r2SCAN+rVV10 predicts that R-3m RbHoS2(10-14) on F-43m GaAs(110), fit 3 has an interface separation energy of 0.573 J/m2, a minimum interfacial distance of 2.39 Å and an interface dipole potential of -1.65 eV. r2SCAN+rVV10 gives Pt(111) grown on Ba3W2O9(01-12) (remark: this method failed a lab check: work of separation) an interface separation energy of 0.793 J/m2. r2SCAN+rVV10 gives PtCoO2(0001) grown on LaCuOS(001) (remark: this method failed a lab check: work of separation) an interface separation energy of 2.64 J/m2. r2SCAN+rVV10 gives HfMo2(110) grown on GdGaO3(100) (remark: this method failed a lab check: work of separation) an interface separation energy of 3.08 J/m2. r2SCAN+rVV10 gives P63/mcm Ti5Si3(0001) on R-3m GeSb2Te4(0001) (remark: this method failed a lab check: work of separation) an interface separation energy of 2.08 J/m2. r2SCAN+rVV10 gives GdInO3(10-10) grown on HfSiO4(100) an interface separation energy of 1.65 J/m2, a minimum interfacial distance of 1.97 Å and an interface dipole potential of -1.91 eV. r2SCAN+rVV10 gives Pt2B(0001) grown on Ru(10-11) an interface separation energy of 4.55 J/m2, a minimum interfacial distance of 2.65 Å and a ΔΦ (film relative to the substrate) of 0.36 eV. r2SCAN+rVV10 predicts that TiAl3(001) grown on SrPd5(0001) has an interface separation energy of 5.00 J/m2, a minimum interfacial distance of 2.46 Å and a ΔΦ (film relative to the substrate) of -0.78 eV. r2SCAN+rVV10 gives the Cd(0001)–zabuyelite-type Li2CO3(001) interface (remark: this method failed a lab check: a work of adhesion's change between two substrates) a work of interfacial separation per unit area of 0.330 J/m2, a metal–substrate work of adhesion Wa (not exceeding 2σ_metal) of 0.328 J/m2 and a Young contact angle θY of 107 degrees. r2SCAN+rVV10 predicts that the Sc(0001)–rock salt-type KBr(110) interface (remark: this method failed a lab check: a work of adhesion's change between two substrates) has a work of interfacial separation per unit area of 0.56 J/m2, a metal–substrate work of adhesion Wa (not exceeding 2σ_metal) of 0.56 J/m2 and a Young contact angle θY of 129 degrees. r2SCAN+rVV10 predicts that VIr3(100) grown on Sr2Ta2O7(010) (remark: this method failed a lab check: work of separation) has an interface separation energy of 1.59 J/m2. r2SCAN+rVV10 predicts that the Ta(110)–anti-rutile-type Ti2N(110) interface has a work of interfacial separation per unit area of 3.87 J/m2, a metal–substrate work of adhesion Wa (not exceeding 2σ_metal) of 3.87 J/m2, a Young contact angle θY of 69.3 degrees and an equilibrium interfacial distance d0 of 1.69 Å. r2SCAN+rVV10 gives Fm-3m Na2S(110) on P21/c ZrO2(11-1) an interface separation energy of 0.64 J/m2, a minimum interfacial distance of 2.30 Å and an interface dipole potential of -1.04 eV. r2SCAN+rVV10 predicts that Mg(0001) grown on NbIr3(111) has an interface separation energy of 3.04 J/m2, a minimum interfacial distance of 2.56 Å and a ΔΦ (film relative to the substrate) of -1.46 eV. r2SCAN+rVV10 predicts that the NiAl(110)–TaN-terminated ε-Fe2N-type Ta2N(11−21) interface has a work of interfacial separation per unit area of 3.49 J/m2, a metal–substrate work of adhesion Wa (not exceeding 2σ_metal) of 3.49 J/m2 and an equilibrium interfacial distance d0 of 2.14 Å. r2SCAN+rVV10 predicts that Rh(111) on SrO(001) (rock salt structure) (remark: this method failed a lab check: a work of adhesion's change between two substrates) has a work of interfacial separation per unit area of 1.07 J/m2, a metal–substrate work of adhesion Wa (not exceeding 2σ_metal) of 1.07 J/m2 and a Young contact angle θY of 127 degrees.